Simulation summary

We ran HISS on ordered CdS0.25Te0.75 [Pmn2_1, no. 31] and found that its cell volume (16 atoms) is 513.3 Å³.
When BaF10Hf2 [C2/c, no. 15] is calculated with r²SCAN, the cell volume (Z = 4) is 789.9 Å³.
We ran GGA-PBEsol on fcc titanium and found that its cell volume is 67.22 Å³, its number of atoms in the cell is 4 and its volume per atom is 16.81 Å³.
We ran MS2 on CaNaP [F-43m, no. 216] and found that its cell volume (12 atoms) is 307.5 Å³.
We ran GGA-PBE on PdCu7 [Fm-3m] and found that its cell volume is 398.1 Å³ and its number of atoms in the cell is 32.
We ran r²SCAN on Ca6Mg2CuAg3 [I4mm] and found that its cell volume is 639.5 Å³ and its number of formula units Z is 2.
When InGa4Al [C2/m] is calculated with PET-OMat-S (machine-learned potential), the cell volume is 248.0 Å³, the number of atoms in the cell is 12 and the volume per atom is 20.66 Å³.
We ran GGA-PBEsol on AsIn4NSb2 [Pm, no. 6] and found that its cell volume (Z = 1) is 217.7 Å³.
We ran GGA-PBEsol on Sr2GeSiN4 [I-4] and found that its cell volume is 216.9 Å³ and its number of formula units Z is 2.
When Mg4SSeTe2 [Cm, no. 8] is calculated with PET-MAD-S 1.6 (machine-learned potential), the cell volume is 460.7 Å³ and the number of formula units Z is 2.
When ZrTa2Rh9 [P-3m1] is calculated with HSE03, the cell volume (Z = 1) is 174.0 Å³.
When AgO8Pu2 [C2/m, no. 12] is calculated with r²SCAN, the cell volume is 322.5 Å³ and the number of formula units Z is 2.
We ran PET-OMat-S (machine-learned potential) on AuGa [Pnma, no. 62] (remark: doubtful: it relaxed to a cell whose proportions differ from the given one's by over 8%) and found that its cell volume is 147.6 Å³ and its number of formula units Z is 4.
When PdSiTi [F222, no. 22] is calculated with SevenNet-l3i5 (machine-learned potential), the cell volume is 368.5 Å³ and the number of formula units Z is 8.
When As3B2Ga [P3m1, no. 156] is calculated with LDA, the cell volume is 96.55 Å³, the number of atoms in the cell is 6 and the volume per atom is 16.09 Å³.
We ran GGA-PBEsol on MgCd3Sn2O8 [R-3m] and found that its cell volume (hexagonal axes) is 554.4 Å³, its number of formula units Z is 3 and its volume per atom is 13.20 Å³.
When Ca4CdHgPb2 [R-3m, no. 166] is calculated with r²SCAN, the cell volume (hexagonal axes) is 685.0 Å³ and the number of formula units Z is 3.
When AsBaLiP6 [P2_1/m, no. 11] is calculated with r²SCAN, the cell volume is 441.4 Å³, the number of formula units Z is 2 and the volume per atom is 24.52 Å³.
We ran r²SCAN on Ga4HNb6 [Pm, no. 6] and found that its cell volume is 169.0 Å³ and its number of formula units Z is 1.
We ran optPBE-vdW on Zn3Al [Cmmm] and found that its cell volume (8 atoms) is 127.5 Å³ and its volume per atom is 15.94 Å³.
When MoO6W [P4/mmm, no. 123] is calculated with GGA-PBEsol, the cell volume is 109.2 Å³ and the number of formula units Z is 1.
When MoN2V [P-6m2, no. 187] is calculated with PET-OMAD-S (machine-learned potential), the cell volume is 36.26 Å³, the number of formula units Z is 1 and the volume per atom is 9.066 Å³.
When LuSF [Cmcm] is calculated with GGA-PBE, the cell volume is 238.0 Å³ and the number of atoms in the cell is 12.
When Pt3Ti2Zr3 [P6_3/mcm, no. 193] is calculated with r²SCAN, the cell volume (Z = 2) is 294.7 Å³.